| compound | symmetry | functional | result |
|---|---|---|---|
| cubic GaN | - | DFT (PBEsol) | unit cell volume (8 atoms) 91.01 Å³ |
| BaI4 | P-1, triclinic | SevenNet-l3i5 (machine-learned potential) | unit cell volume (10 atoms) 520.9 Å³ |
| V2Mg3O8 | Cmce, orthorhombic | r2SCAN meta-GGA | unit cell volume 569.4 Å³; number of atoms in the cell 52; volume per atom 10.95 Å³ |
| Sc2AsSe | R-3m, rhombohedral | DFT (PBEsol) | unit cell volume (hexagonal axes) 237.4 Å³; number of atoms in the cell 12; volume per atom 19.78 Å³ |
| GaAlPt2Rh | Cmmm, orthorhombic | DFT (PBEsol) | unit cell volume 288.8 Å³; number of formula units Z 4 |
| RbK2Cu3P2 | R-3m | r2SCAN meta-GGA | volume of the unit cell (hexagonal axes, Z = 3) 567.9 Å³ |
| AlRu3Mo2 | P4/mmm, tetragonal | DFT (PBEsol) | unit-cell volume 83.88 Å³; number of formula units Z 1; volume per atom 13.98 Å³ |
| SnNbO4 | R-3m, rhombohedral | SevenNet-l3i5 (machine-learned potential) | volume of the conventional unit cell (hexagonal axes) 206.2 Å³; number of formula units Z 3; volume per atom 11.45 Å³ |
| PdCs2Cl4 | P4/mmm, tetragonal | r2SCAN+rVV10 | cell volume V 251.8 Å³; number of atoms in the cell 7; volume per atom 35.97 Å³ |
| MgIn2N2F2 | F-43m | DFT (PBE) | cell volume V (56 atoms) 848.9 Å³ |
| Cu8Ag | R-3, rhombohedral | DFT (PBEsol) | unit cell volume (hexagonal axes, 27 atoms) 323.7 Å³; volume per atom 11.99 Å³ |
| TaHfN | P4/nmm, tetragonal | r2SCAN meta-GGA | unit-cell volume 84.42 Å³; number of formula units Z 2 |
| Ti2Ge | P63/mmc, hexagonal | r2SCAN meta-GGA | cell volume (6 atoms) 93.78 Å³ |
| LiMgOF | Pnma | r2SCAN meta-GGA | unit cell volume 149.8 Å³; number of formula units Z 4 |
| Cs2FI | R-3m, rhombohedral | MACE-MPA-0 (machine-learned potential) | unit cell volume (hexagonal axes, 12 atoms) 492.6 Å³ |
| NiV5Nb6 | Immm, orthorhombic | r2SCAN meta-GGA | volume of the unit cell 370.9 Å³; number of formula units Z 2 |
| Sn4AgAu3 | R3, rhombohedral | DFT (PBEsol) | unit cell volume (hexagonal axes, Z = 3) 512.5 Å³ |
| ZrGeO4 | P-4m2, tetragonal | MACE-MPA-0+D3(BJ) (machine-learned potential) | conventional cell volume 64.94 Å³; number of atoms in the cell 6; volume per atom 10.82 Å³ |
| SrPbSnTiO6 | I-4 | DFT-LDA | unit-cell volume 246.2 Å³; number of formula units Z 2; volume per atom 12.31 Å³ |
| WCuSe4 | P2/c, monoclinic | r2SCAN meta-GGA | unit cell volume (Z = 2) 253.3 Å³ |
| BeCu2GeS4 | I-42m, tetragonal | r2SCAN meta-GGA | unit-cell volume 274.4 Å³; number of formula units Z 2 |
| Ga2In4Sr3As6 | C2/m, monoclinic | r2SCAN meta-GGA | unit-cell volume (Z = 2) 816.6 Å³ |
| ZrScSr2O6 | C2/m, monoclinic | r2SCAN meta-GGA | cell volume (20 atoms) 276.6 Å³ |
| Mo2V3 | R-3m, rhombohedral | r2SCAN meta-GGA | volume of the unit cell (hexagonal axes, 15 atoms) 211.8 Å³; volume per atom 14.12 Å³ |